DFT results

revTPSS predicts that CrVCN (Cm) (remark: not the ground state) has a magnetic moment of 0.00 μB per formula unit. DFT (r2SCAN) predicts that HfCaSiO<sub>5</sub> (C2/c) has a net magnetic moment of 0.00 μB/formula unit. DFT (r2SCAN) gives AlOs<sub>4</sub>Si<sub>3</sub> (P4/mmm) a net magnetisation of 0.00 μB per formula unit. r²SCAN+rVV10 gives In<sub>2</sub>PtSe<sub>5</sub> (C2/m) a total magnetic moment per formula unit of 0.00 μB. r²SCAN+rVV10 predicts that In<sub>4</sub>S<sub>3</sub>Cl<sub>3</sub> (P-31m) has a magnetic moment per formula unit of 0.00 μB. DFT (r2SCAN) predicts that KBC<sub>4</sub>N<sub>4</sub> (I4<sub>1</sub>/a) has a total magnetic moment of 0.00 μB/formula unit. r²SCAN+rVV10 predicts that ZrAgRbS<sub>3</sub> (P2<sub>1</sub>/m) has a total magnetic moment of 0.00 μB per formula unit. hybrid DFT (HSE06) predicts that Ga<sub>5</sub>Be<sub>2</sub>P<sub>5</sub>Se<sub>2</sub> (Imm2) has a magnetic moment of 0.00 μB/formula unit.